Calculated properties

- Hg$_2$Se$_3$Zn (space group #9), electrons: HSE06 + spin-orbit coupling (S²σ/τ)_max at T = 300 K 0.82 ×10¹⁰ W/(m K² s), (S²σ/τ)_max at T = 600 K 2.3 ×10¹⁰ W/(m K² s), (S²σ/τ)_max at T = 900 K 4.4 ×10¹⁰ W/(m K² s)
- BaCdPF (space group P4/nmm), holes: HSE06 + spin-orbit coupling (S²σ/τ)_max at T = 300 K 17 ×10¹⁰ W/(m K² s), (S²σ/τ)_max at T = 600 K 36 ×10¹⁰ W/(m K² s), (S²σ/τ)_max at T = 900 K 52 ×10¹⁰ W/(m K² s)
- Ag$_2$GeS$_2$Se (space group #36), holes: r²SCAN + spin-orbit coupling (remark: The undoped crystal's own electrons and holes change the coefficient by 10 μV/K or more up to 10¹⁹ per cm³ at 900 K, and the second set's often at heavier doping and lower temperature too. Those values hang on the gap, and on giving electrons and holes the same relaxation time. r2SCAN usually makes a gap too narrow. HSE06 gives these bands a gap of 1.45 eV) (S²σ/τ)_max at T = 300 K 11 ×10¹⁰ W/(m K² s), (S²σ/τ)_max at T = 600 K 26 ×10¹⁰ W/(m K² s), (S²σ/τ)_max at T = 900 K 37 ×10¹⁰ W/(m K² s)
- Ag$_2$F$_6$MgSr (space group #14), electrons: r²SCAN + spin-orbit coupling (S²σ/τ)_max at T = 300 K 3.0 ×10¹⁰ W/(m K² s), (S²σ/τ)_max at T = 600 K 8.4 ×10¹⁰ W/(m K² s), (S²σ/τ)_max at T = 900 K 15 ×10¹⁰ W/(m K² s)
- Cs2NaHoCl6 (space group Fm-3m), electrons: r²SCAN + spin-orbit coupling (S²σ/τ)_max at T = 300 K 11 ×10¹⁰ W/(m K² s), (S²σ/τ)_max at T = 600 K 25 ×10¹⁰ W/(m K² s), (S²σ/τ)_max at T = 900 K 30 ×10¹⁰ W/(m K² s)
- Sr-åkermanite (strontium magnesium disilicate), electrons: HSE06 + spin-orbit coupling (S²σ/τ)_max at T = 300 K 2.8 ×10¹⁰ W/(m K² s), (S²σ/τ)_max at T = 600 K 7.8 ×10¹⁰ W/(m K² s), (S²σ/τ)_max at T = 900 K 14 ×10¹⁰ W/(m K² s)
- InO$_8$Se$_2$V (space group #6), holes: r²SCAN + spin-orbit coupling (S²σ/τ)_max at T = 300 K 4.7 ×10¹⁰ W/(m K² s), (S²σ/τ)_max at T = 600 K 8.3 ×10¹⁰ W/(m K² s), (S²σ/τ)_max at T = 900 K 11 ×10¹⁰ W/(m K² s)
- AgAlSSe (space group #24), holes: HSE06 + spin-orbit coupling (S²σ/τ)_max at T = 300 K 26 ×10¹⁰ W/(m K² s), (S²σ/τ)_max at T = 600 K 36 ×10¹⁰ W/(m K² s), (S²σ/τ)_max at T = 900 K 40 ×10¹⁰ W/(m K² s)
- SSeSn$_2$ (space group #31), electrons: r²SCAN + spin-orbit coupling (remark: The undoped crystal's own electrons and holes change the coefficient by 10 μV/K or more up to 10¹⁸ per cm³ at 900 K, and the second set's often at heavier doping and lower temperature too. Those values hang on the gap, and on giving electrons and holes the same relaxation time. r2SCAN usually makes a gap too narrow. HSE06 gives these bands a gap of 1.01 eV) maximum S²σ/τ at 300 K for abs(S) ≥ 100 μV/K 4.5 ×10¹⁰ W/(m K² s)
- Al$_2$AsSb (space group #115), electrons: r²SCAN + spin-orbit coupling maximum S²σ/τ at 300 K for abs(S) ≥ 100 μV/K 1.8 ×10¹⁰ W/(m K² s), maximum S²σ/τ at 600 K for abs(S) ≥ 100 μV/K 10 ×10¹⁰ W/(m K² s)
- AgBi2InS5 (space group Cmc21), holes: HSE06 + spin-orbit coupling (S²σ/τ)_max at T = 300 K 6.6 ×10¹⁰ W/(m K² s), (S²σ/τ)_max at T = 600 K 14 ×10¹⁰ W/(m K² s), (S²σ/τ)_max at T = 900 K 18 ×10¹⁰ W/(m K² s)
- CaSSeSn (space group #25), electrons: r²SCAN + spin-orbit coupling (remark: The undoped crystal's own electrons and holes change the coefficient by 10 μV/K or more up to 10¹⁸ per cm³ at 300 K, up to 10¹⁹ at 600 K and up to 10¹⁹ at 900 K, and the second set's often at heavier doping and lower temperature too. Those values, of which some even have their sign reversed, hang on the gap, and on giving electrons and holes the same relaxation time. r2SCAN usually makes a gap too narrow. HSE06 gives these bands a gap of 0.13 eV) maximum S²σ/τ at 300 K for abs(S) ≥ 100 μV/K 1.6 ×10¹⁰ W/(m K² s), maximum S²σ/τ at 600 K for abs(S) ≥ 100 μV/K 12 ×10¹⁰ W/(m K² s)
- Ba2MgSi2O7 (space group P-421m), holes: r²SCAN + spin-orbit coupling (remark: The holes are so heavy that they may hop rather than move in bands, which the calculation assumes) (S²σ/τ)_max at T = 300 K 8.9 ×10¹⁰ W/(m K² s)
- MgP$_4$ (magnesium tetraphosphide) (space group #14), electrons: HSE06 + spin-orbit coupling (S²σ/τ)_max at T = 300 K 6.9 ×10¹⁰ W/(m K² s), (S²σ/τ)_max at T = 600 K 18 ×10¹⁰ W/(m K² s), (S²σ/τ)_max at T = 900 K 29 ×10¹⁰ W/(m K² s)
- IrPTe (space group #61), electrons: HSE06 + spin-orbit coupling (S²σ/τ)_max at T = 300 K 6.9 ×10¹⁰ W/(m K² s), (S²σ/τ)_max at T = 600 K 19 ×10¹⁰ W/(m K² s), (S²σ/τ)_max at T = 900 K 32 ×10¹⁰ W/(m K² s)
- Cu$_2$ScTe$_4$Y (space group #10), holes: HSE06 + spin-orbit coupling maximum S²σ/τ at 300 K for abs(S) ≥ 100 μV/K 3.2 ×10¹⁰ W/(m K² s)